Crystal  Space group  Theory  Remark  Result
B1 Co6 Mo6  Fd-3m  DFT-PBE  -  unit cell volume 1292 Å³; number of formula units Z 8; volume per atom 12.42 Å³
Mg4 Mn1 Se2 Te3  Imm2  AM05  not the ground state  unit-cell volume (20 atoms) 611.0 Å³; volume per atom 30.55 Å³
Al3 Fe1 Sc3 Sn2  P-62m  DFT-r2SCAN  -  unit cell volume (Z = 1) 173.2 Å³
Al1 Gd1 H6  R-3m  SevenNet-l3i5 (machine-learned potential)  -  volume of the conventional unit cell (hexagonal axes, Z = 3) 206.7 Å³